AMSET without the carriers' screening of phonons (r2SCAN's bands fitted to HSE06's, with spin-orbit coupling) run on RuGa2 (Fddd, no. 70) finished: AMSET hole drift mobility at T = 600 K = 204 cm²/Vs, AMSET power factor S²σ at optimal hole doping at 600 K = 27.1 μW/(cm K²), Seebeck coefficient calculated with AMSET at 600 K and a hole concentration of 10¹⁹ cm⁻³ = 205 uV/K, dimensionless figure of merit at 600 K, optimized over hole concentration, for an assumed phonon thermal conductivity = 0.53, second-best-axis μp at 600 K computed with AMSET = 152 cm²/Vs, inverse hole lifetime due to polar phonons in the impurity-free crystal at 600 K = 41.4 per ps
PBEsol run on Hf2VIn (P4/mmm, no. 123), +0.5% isotropic strain within the (001) plane finished: average DOS within approximately ±0.2 eV of the Fermi level = 1.080 states/eV per atom, mean Fermi velocity ⟨vF⟩ = 2.750 10⁵ m/s, strain energy = 0.294 meV atom⁻¹, avg. in-plane stress (+ = tension) = 0.555 GPa
PBEsol run on Ti5Mo (P-3m1, no. 164) finished: volume per atom = 16.0 Å^3/atom
r2SCAN+U run on MgV4O9 (P4/n, no. 85) finished: volume per atom = 11.5 Å^3/atom